Computed values

* rock-salt AlAs (space group Fm-3m): LDA cell volume 142.4 Å³, number of atoms in the cell 8, volume per atom 17.80 Å³
* VCu2Bi (space group Pmm2): r2SCAN+rVV10 cell volume (Z = 20) 1358 Å³, volume per atom 16.98 Å³
* Ba2FeZnN (space group P4/mmm): PBEsol (remark: not the ground state; doubtful) cell volume 113.5 Å³, number of atoms in the cell 5, volume per atom 22.71 Å³
* In2AlGaO6 (space group R3): PBE cell volume (hexagonal axes) 333.4 Å³, number of atoms in the cell 30
* HfMoS4 (space group P-4m2): PBE cell volume (6 atoms) 114.1 Å³
* orthorhombic tridymite (SiO2) (space group C2221): PET-OMat-S (machine-learned potential) cell volume (Z = 8) 374.8 Å³
* Rb2PdCl6 (space group P-3m1): r2SCAN+rVV10 cell volume 237.0 Å³, number of atoms in the cell 9, volume per atom 26.33 Å³
* InGaAl2Sb4 (space group Cm): PET-MAD-S 1.6 (machine-learned potential) cell volume 490.6 Å³, number of atoms in the cell 16
* SrCuZn (space group P4/nmm): PBEsol cell volume (Z = 2) 135.5 Å³
* CsYSe2 (space group R3m): HSE06 cell volume (hexagonal axes) 390.8 Å³, number of formula units Z 3
* DyBi (space group Fm-3m): r2SCAN cell volume 249.9 Å³, number of atoms in the cell 8
* LiMnBi (space group P4/nmm): PBEsol cell volume 134.6 Å³, number of atoms in the cell 6, volume per atom 22.44 Å³